{"compound": "(01-12) GaCrO3 surface", "space_group": "R3c", "method": "r2SCAN", "remark": "may be polar", "specific surface energy [J m⁻²]": 1.62}
{"compound": "Ta5V", "space_group": "Cmmm", "system": "+1.5% biaxial strain in the (010) plane", "method": "PBEsol", "softest optical mode frequency at q = 0 (negative if unstable) [cm^-1]": 80.14}
{"compound": "Na2PdP", "space_group": "Cmcm", "method": "r2SCAN", "interband imaginary permittivity ε″ at 0.5 eV": 17, "interband imaginary permittivity ε″ at 0.75 eV": 9.4, "interband imaginary permittivity ε″ at 1 eV": 4.6, "interband imaginary permittivity ε″ at 1.25 eV": 3.2, "interband imaginary permittivity ε″ at 1.5 eV": 4.3, "interband imaginary permittivity ε″ at 2 eV": 4.9}
{"compound": "NbN2 (niobium dinitride)", "space_group": "C2/m", "method": "r2SCAN", "V/N [A^3/atom]": 15.0}
{"compound": "Sr2OsH6", "space_group": "Fm-3m", "method": "r2SCAN", "energy offset between the first and second valence bands [eV]": 0.00}
{"compound": "VCo8", "space_group": "I4/mmm", "method": "r2SCAN", "real part of the dielectric constant at a wavelength of 633 nm": -8.9, "imaginary part of the dielectric function at 633 nm": 26}
{"compound": "Mn2VF6", "space_group": "P4_2/mnm", "system": "at 300 K", "method": "r2SCAN+U", "phononic part of the thermal conductivity for heat flow along the crystallographic a axis [W/m-K]": 6.2, "κ_L,b [W/m-K]": 6.2, "lattice part of the thermal conductivity along c [W/m-K]": 8.7}
{"compound": "HgAl2SnBr4", "space_group": "C2/m", "method": "r2SCAN", "remark": "doubtful: it includes the strain energy of another functional's geometry", "heat of formation [eV atom⁻¹]": -0.51}
{"compound": "C14 HfFe2", "method": "PBEsol", "electron-phonon coupling strength in the minority spin channel": 0.54, "electron–phonon transport coupling constant λ_tr for minority-spin carriers": 0.54}
{"compound": "Ca2CoGa2", "space_group": "C2/m", "method": "r2SCAN", "single-crystal elastic constant C44 [GPa]": 34.9, "single-crystal elastic constant C55 [GPa]": 26.1, "single-crystal elastic constant C66 [GPa]": 36.2, "single-crystal elastic constant C15 [GPa]": -7.8, "single-crystal elastic constant C25 [GPa]": 6.4, "single-crystal elastic constant C35 [GPa]": -6.8}
{"compound": "ZnGaPS", "space_group": "R3m", "method": "r2SCAN", "mean on-site interatomic force constant (IFC) for Zn [N/m]": 105, "mean on-site interatomic force constant (IFC) for Ga [N/m]": 178, "mean on-site interatomic force constant (IFC) for P [N/m]": 210, "mean on-site interatomic force constant (IFC) for S [N/m]": 149}
{"compound": "HfPtS3Te", "space_group": "P3m1", "system": "+3% uniaxial strain along [0001]", "method": "rev-vdW-DF2", "absorption edge at α = 10 μm⁻¹ [eV]": 1.214, "R at 589 nm [%]": 39.14, "index of refraction at 589 nm": 3.799, "optical extinction coefficient at a wavelength of 589 nm": 1.392, "index of refraction at 193 nm": 1.895, "optical extinction coefficient at a wavelength of 193 nm": 1.921}
{"compound": "Cu2ZrTeS2", "space_group": "C2/m", "method": "r2SCAN + spin-orbit coupling", "spin splitting ΔE_VB [meV]": 0.00, "valence-band spin-splitting strength α_v [eV Å]": 0.00, "CB spin splitting [meV]": 0.00, "conduction band spin splitting parameter α_c [eV Å]": 0.00}
{"compound": "Ba4Mn2O7", "space_group": "Cmce", "method": "r2SCAN+U", "Ba a-axis RMS displacement at 298 K [angstrom]": 0.075, "rms vibrational amplitude of Ba in the b direction at 298 K [angstrom]": 0.083, "rms displacement of Ba along c at 298 K [angstrom]": 0.081, "Mn a-axis RMS displacement at 298 K [angstrom]": 0.067, "rms vibrational amplitude of Mn in the b direction at 298 K [angstrom]": 0.066, "rms displacement of Mn along c at 298 K [angstrom]": 0.066}
{"compound": "SrPt2In2", "space_group": "I4/mmm", "method": "HSEsol", "V/N [A^3/atom]": 22.5}
{"compound": "Nb2VFe5B2", "space_group": "P4/mbm", "method": "r2SCAN", "electronic DOS at the Fermi energy [per eV per atom]": 0.39}
{"compound": "PtPb2", "space_group": "Fm-3m", "method": "HSE06", "softest optical mode frequency at q = 0 (negative if unstable) [cm^-1]": 94.31}
{"compound": "SrHfO3 (strontium hafnium oxide)", "space_group": "Imma", "method": "r2SCAN", "EFG tensor eigenvalue V_zz for Sr [×10²¹ V/m²]": -4.47, "EFG asymmetry (Sr)": 0.47, "abs(C_Q) for Sr [MHz]": 33.0, "position of the highest-frequency peak in the strontium NQR spectrum [MHz]": 5.40, "EFG tensor eigenvalue V_zz for Hf [×10²¹ V/m²]": -3.77, "EFG asymmetry (Hf)": 0.67}
{"compound": "BaPt2GeSb", "space_group": "P2_1/m", "method": "r2SCAN", "4p-projected electron count per Ge site in the occupied bands": 3.0, "barycentre of the filled part of the Ge 4p band referenced to the Fermi energy [eV]": -3.12, "5s-projected electron count per Sb site in the occupied bands": 1.7, "barycentre of the filled part of the Sb 5s band referenced to the Fermi energy [eV]": -9.87, "5p-projected electron count per Sb site in the occupied bands": 3.6, "barycentre of the filled part of the Sb 5p band referenced to the Fermi energy [eV]": -3.70}
{"compound": "Mn3CoAs4", "space_group": "P-3m1", "system": "(10-12) surface", "method": "r2SCAN", "specific surface energy [J m⁻²]": 0.94}
{"compound": "amorphous In-Ga-Sn-Zn-O (cation ratio In:Ga:Sn:Zn = 50:23:18:9)", "method": "r2SCAN+rVV10", "remark": "a learned potential made the glass; this method failed its lab check; its conductivities tend to be low", "thermal conductivity (Allen-Feldman, 600 K) [W/m-K]": 0.905}
{"compound": "(010) Pr(HPO3)(H2PO2)·2H2O surface", "space_group": "P2_12_12_1", "system": "top layer HO, then H, from the bulk band edges", "method": "HSE06", "remark": "4f levels left out", "surface ionization potential [eV]": 8.11}
{"compound": "Sr3In6Sn5", "space_group": "Pmmn", "method": "r2SCAN", "5p-projected electron count per Sn site in the occupied bands": 2.9, "barycentre of the filled part of the Sn 5p band referenced to the Fermi energy [eV]": -2.87}
{"compound": "In4SeS5", "space_group": "Pmmn", "method": "r2SCAN+rVV10 shifted to the HSE06 gap", "static refractive index n(0)": 2.64, "optical dielectric constant": 6.95, "index of refraction at 589 nm": 2.84, "static electronic birefringence": 0.157, "optical anisotropy Δn (589 nm)": 0.356, "direct-transition absorption onset at α = 1 × 10⁴ cm⁻¹ [eV]": 1.47}
{"compound": "Rb2PbGeI6", "space_group": "Fm-3m", "method": "r2SCAN+rVV10", "density-of-states mass of conduction electrons [mₑ]": 0.71, "CB effective density of states at 300 K [per cm³]": 1.5e+19, "energy difference between the first and second conduction bands [eV]": 0.00, "hole eff. mass [mₑ]": 0.099, "valence band DOS mass [mₑ]": 0.090, "effective DOS N_v (T = 300 K) [per cm³]": 6.8e+17}
{"compound": "Na3Co5O10", "space_group": "Cm", "method": "r2SCAN+U", "density-of-states mass of conduction electrons [mₑ]": 16, "CB effective density of states at 300 K [per cm³]": 1.7e+21, "gap to the next-higher conduction band in the same spin channel [eV]": 0.00, "hole eff. mass [mₑ]": 9.4, "valence band DOS mass [mₑ]": 12, "effective DOS N_v (T = 300 K) [per cm³]": 1e+21}
{"compound": "NbIn5Al", "space_group": "Pmm2", "method": "r2SCAN", "heat of formation [eV atom⁻¹]": -0.07}
{"compound": "La2ScTaO7", "space_group": "Imma", "method": "r2SCAN", "optical dielectric constant": 4.53, "ionic contribution to the dielectric constant": 31.7, "refraction index": 2.13, "birefringence δ": 0.037, "R (below E_g)": 0.130, "α_e [Å³ per formula unit]": 19.6}
{"compound": "Zn2CoAsO6", "space_group": "C2/c", "method": "r2SCAN+U", "convex hull distance ΔE_hull [meV atom⁻¹]": 25, "volumetric mass density [g/cm³]": 5.93}
{"compound": "Cs2BaTa2O7", "space_group": "I4/mmm", "method": "r2SCAN", "mean Bader effective charge Q_B of Cs [e]": 0.85, "mean Bader effective charge Q_B of Ba [e]": 1.58, "mean Bader effective charge Q_B of Ta [e]": 2.98, "mean Bader effective charge Q_B of O [e]": -1.32}
{"compound": "CaFe2O3", "space_group": "Pmmn", "method": "r2SCAN+U", "heat of formation [eV atom⁻¹]": -2.05}
{"compound": "Ni2Rh4Sn2B", "space_group": "I4/mmm", "system": "neutral Ni vacancy, Ni-rich", "method": "r2SCAN", "E_form [eV]": 0.91}